Calculated properties

r2SCAN run on LaPt4In in F-43m finished: energy above the ground-state hull = 0.0 meV atom⁻¹, atomization energy per atom = 5.74 eV per atom, DOS(E_F) = 0.47 per eV per atom, bare electronic specific heat coefficient γ = 6.72 mJ/(mol K²), mass density = 15.05 g/cm³, energy of formation including the spin-orbit interaction = -0.865 eV per atom
r2SCAN run on LaCe2Rh2Pd2Si4 in Immm finished: energy above the ground-state hull = 2 meV atom⁻¹, atomization energy per atom = 5.57 eV per atom, DOS(E_F) = 0.66 per eV per atom, bare electronic specific heat coefficient γ = 17.2 mJ/(mol K²), mass density = 7.35 g/cm³
r2SCAN run on Cu6 Hf1 Y1 in Pmm2 finished: energy above the ground-state hull = 64 meV atom⁻¹, atomization energy per atom = 4.36 eV per atom, DOS(E_F) = 0.52 per eV per atom, bare electronic specific heat coefficient γ = 9.76 mJ/(mol K²), mass density = 8.98 g/cm³, energy of formation including the spin-orbit interaction = -0.133 eV per atom
r2SCAN run on As2 Ba1 Pd3 in C2/m finished: energy above the ground-state hull = 40 meV atom⁻¹, atomization energy per atom = 4.08 eV per atom, DOS(E_F) = 0.50 per eV per atom, bare electronic specific heat coefficient γ = 7.08 mJ/(mol K²), mass density = 8.27 g/cm³
r2SCAN run on Mg3 Pt12 Ti1 in P4/mmm finished: energy above the ground-state hull = 3 meV atom⁻¹, atomization energy per atom = 5.60 eV per atom, DOS(E_F) = 0.76 per eV per atom, bare electronic specific heat coefficient γ = 28.8 mJ/(mol K²), mass density = 16.91 g/cm³, energy of formation including the spin-orbit interaction = -0.694 eV per atom
r2SCAN run on Ga1 La1 N1 Y2 in P4/mmm finished: energy above the ground-state hull = 82 meV atom⁻¹, atomization energy per atom = 4.98 eV per atom, DOS(E_F) = 0.39 per eV per atom, bare electronic specific heat coefficient γ = 4.55 mJ/(mol K²), mass density = 5.79 g/cm³
r2SCAN run on ScHfMn4 in F-43m finished: energy above the ground-state hull = 38 meV atom⁻¹, atomization energy per atom = 4.01 eV per atom, DOS(E_F) = 0.63 per eV per atom, bare electronic specific heat coefficient γ = 8.94 mJ/(mol K²), mass density = 7.66 g/cm³, energy of formation including the spin-orbit interaction = -0.129 eV per atom
r2SCAN run on Mo1 Pt1 Zr2 in P4/mmm finished: energy above the ground-state hull = 38 meV atom⁻¹, atomization energy per atom = 6.29 eV per atom, DOS(E_F) = 0.63 per eV per atom, bare electronic specific heat coefficient γ = 5.92 mJ/(mol K²), mass density = 10.64 g/cm³, energy of formation including the spin-orbit interaction = -0.610 eV per atom
r2SCAN run on Y2RuIrGe2 in Pmc21 finished: energy above the ground-state hull = 15 meV atom⁻¹, atomization energy per atom = 5.80 eV per atom, DOS(E_F) = 0.44 per eV per atom, bare electronic specific heat coefficient γ = 6.18 mJ/(mol K²), mass density = 9.14 g/cm³, energy of formation including the spin-orbit interaction = -0.895 eV per atom
r2SCAN run on Ni3 Pd1 Si4 Y2 in P4̄m2 finished: energy above the ground-state hull = 11 meV atom⁻¹, atomization energy per atom = 5.38 eV per atom, DOS(E_F) = 0.46 per eV per atom, bare electronic specific heat coefficient γ = 10.9 mJ/(mol K²), mass density = 6.26 g/cm³
r2SCAN run on As5 Fe12 in R32 finished: energy above the ground-state hull = 72 meV atom⁻¹, atomization energy per atom = 4.13 eV per atom, DOS(E_F) = 0.45 per eV per atom, bare electronic specific heat coefficient γ = 18.0 mJ/(mol K²), mass density = 7.84 g/cm³
r2SCAN run on GdNiGe3 in Cmmm finished: energy above the ground-state hull = 0.0 meV atom⁻¹, atomization energy per atom = 4.66 eV per atom, DOS(E_F) = 0.24 per eV per atom, bare electronic specific heat coefficient γ = 2.80 mJ/(mol K²), mass density = 7.97 g/cm³
r2SCAN+rVV10 run on I1 Ni1 Th1 in C2/m finished: energy above the ground-state hull = 7 meV atom⁻¹, atomization energy per atom = 5.11 eV per atom, DOS(E_F) = 0.42 per eV per atom, bare electronic specific heat coefficient γ = 3.00 mJ/(mol K²), mass density = 8.09 g/cm³, energy of formation including the spin-orbit interaction = -0.876 eV per atom
r2SCAN run on Ag6 Hf1 Y1 in Pmm2 finished: energy above the ground-state hull = 54 meV atom⁻¹, atomization energy per atom = 3.57 eV per atom, DOS(E_F) = 0.45 per eV per atom, bare electronic specific heat coefficient γ = 8.40 mJ/(mol K²), mass density = 10.01 g/cm³, energy of formation including the spin-orbit interaction = -0.114 eV per atom
r2SCAN+rVV10 run on As1 Br1 Ca1 Yb1 in R3m finished: energy above the ground-state hull = 29 meV atom⁻¹, atomization energy per atom = 4.02 eV per atom, DOS(E_F) = 0.37 per eV per atom, bare electronic specific heat coefficient γ = 3.52 mJ/(mol K²), mass density = 5.70 g/cm³, energy of formation including the spin-orbit interaction = -1.750 eV per atom
r2SCAN run on Cu1 S1 Ta5 in F4̄3m finished: energy above the ground-state hull = 18 meV atom⁻¹, atomization energy per atom = 6.96 eV per atom, DOS(E_F) = 0.37 per eV per atom, bare electronic specific heat coefficient γ = 6.16 mJ/(mol K²), mass density = 14.07 g/cm³, energy of formation including the spin-orbit interaction = -0.309 eV per atom
r2SCAN run on ZrMoGe in Pnma finished: energy above the ground-state hull = 0.0 meV atom⁻¹, atomization energy per atom = 5.72 eV per atom, DOS(E_F) = 0.40 per eV per atom, bare electronic specific heat coefficient γ = 2.85 mJ/(mol K²), mass density = 8.23 g/cm³
r2SCAN run on Mg2 Zn1 in P6₂22 finished: energy above the ground-state hull = 7 meV atom⁻¹, atomization energy per atom = 1.71 eV per atom, DOS(E_F) = 0.38 per eV per atom, bare electronic specific heat coefficient γ = 2.67 mJ/(mol K²), mass density = 3.24 g/cm³
r2SCAN run on Np1 P1 S1 in Cm finished: energy above the ground-state hull = 17 meV atom⁻¹, atomization energy per atom = 5.19 eV per atom, DOS(E_F) = 0.17 per eV per atom, bare electronic specific heat coefficient γ = 1.17 mJ/(mol K²), mass density = 8.07 g/cm³, energy of formation including the spin-orbit interaction = -1.570 eV per atom
r2SCAN run on Al3 Mg8 in P1̄ finished: energy above the ground-state hull = 35 meV atom⁻¹, atomization energy per atom = 2.20 eV per atom, DOS(E_F) = 0.35 per eV per atom, bare electronic specific heat coefficient γ = 9.0 mJ/(mol K²), mass density = 1.97 g/cm³
r2SCAN run on G-phase Zr₆Co₁₆Ge₇ finished: energy above the ground-state hull = 37 meV atom⁻¹, atomization energy per atom = 5.12 eV per atom, DOS(E_F) = 0.40 per eV per atom, bare electronic specific heat coefficient γ = 27.5 mJ/(mol K²), mass density = 8.56 g/cm³
r2SCAN run on Al4 Ni3 Pd1 in P4/mmm finished: energy above the ground-state hull = 33 meV atom⁻¹, atomization energy per atom = 4.76 eV per atom, DOS(E_F) = 0.37 per eV per atom, bare electronic specific heat coefficient γ = 7.04 mJ/(mol K²), mass density = 6.54 g/cm³
r2SCAN run on In1 Ir2 Sn3 Sr2 in Cm finished: energy above the ground-state hull = 0.0 meV atom⁻¹, atomization energy per atom = 4.35 eV per atom, DOS(E_F) = 0.44 per eV per atom, bare electronic specific heat coefficient γ = 8.24 mJ/(mol K²), mass density = 8.80 g/cm³, energy of formation including the spin-orbit interaction = -0.586 eV per atom
r2SCAN run on Ni3 Pt12 V1 in P4/mmm finished: energy above the ground-state hull = 15 meV atom⁻¹, atomization energy per atom = 5.63 eV per atom, DOS(E_F) = 1.16 per eV per atom, bare electronic specific heat coefficient γ = 43.7 mJ/(mol K²), mass density = 18.53 g/cm³, energy of formation including the spin-orbit interaction = -0.197 eV per atom
r2SCAN run on Cr1 Ga1 Mn1 Nb1 in F4̄3m finished: energy above the ground-state hull = 126 meV atom⁻¹, atomization energy per atom = 4.12 eV per atom, DOS(E_F) = 0.02 per eV per atom, bare electronic specific heat coefficient γ = 0.24 mJ/(mol K²), mass density = 8.11 g/cm³
r2SCAN run on InMo₆S₈ Chevrel phase finished: energy above the ground-state hull = 13 meV atom⁻¹, atomization energy per atom = 4.76 eV per atom, DOS(E_F) = 0.48 per eV per atom, bare electronic specific heat coefficient γ = 17.1 mJ/(mol K²), mass density = 5.65 g/cm³
r2SCAN run on Ba2 Ge3 Mg6 in P6̄2m finished: energy above the ground-state hull = 49 meV atom⁻¹, atomization energy per atom = 2.76 eV per atom, DOS(E_F) = 0.37 per eV per atom, bare electronic specific heat coefficient γ = 9.5 mJ/(mol K²), mass density = 3.66 g/cm³
r2SCAN run on Sr3Mg2Al9 in Immm finished: energy above the ground-state hull = 36 meV atom⁻¹, atomization energy per atom = 3.14 eV per atom, DOS(E_F) = 0.37 per eV per atom, bare electronic specific heat coefficient γ = 12.0 mJ/(mol K²), mass density = 2.88 g/cm³
r2SCAN run on ordered YGe₀.₅Si₀.₅ in Pmc2₁ finished: energy above the ground-state hull = 7 meV atom⁻¹, atomization energy per atom = 5.13 eV per atom, DOS(E_F) = 0.43 per eV per atom, bare electronic specific heat coefficient γ = 2.02 mJ/(mol K²), mass density = 5.21 g/cm³
r2SCAN run on Ca1 La1 Ni1 Pd1 in Amm2 finished: energy above the ground-state hull = 48 meV atom⁻¹, atomization energy per atom = 4.16 eV per atom, DOS(E_F) = 0.56 per eV per atom, bare electronic specific heat coefficient γ = 5.24 mJ/(mol K²), mass density = 6.14 g/cm³
r2SCAN run on Cu1 Ga1 Ru2 Sc4 in R3̄m finished: energy above the ground-state hull = 46 meV atom⁻¹, atomization energy per atom = 4.98 eV per atom, DOS(E_F) = 0.51 per eV per atom, bare electronic specific heat coefficient γ = 9.60 mJ/(mol K²), mass density = 6.30 g/cm³
r2SCAN run on Th₃CmO₈ in R3̄m finished: energy above the ground-state hull = 13 meV atom⁻¹, atomization energy per atom = 7.58 eV per atom, DOS(E_F) = 0.15 per eV per atom, bare electronic specific heat coefficient γ = 0.41 ×10⁻⁴ k_B/K per atom, mass density = 10.35 g/cm³, total magnetization = 6 μB per formula unit